DFT results

orthorhombic La3GeC in Pmc21, orthorhombic was studied in r2SCAN, where its average imaginary part of the interband relative permittivity (800–2500 nm) equals 14.
orthorhombic NiNbAs in Pnma, orthorhombic was studied in r2SCAN, where its average imaginary part of the interband relative permittivity (800–2500 nm) equals 41.
Within r2SCAN, hexagonal Bi3Sn3Zr10 in P-62m, hexagonal is found to have an average imaginary part of the interband relative permittivity (800–2500 nm) of 31.
Within r2SCAN, rhombohedral Bi2Ag4Sr in R-3m, rhombohedral is found to have an average imaginary part of the interband relative permittivity (800–2500 nm) of 13.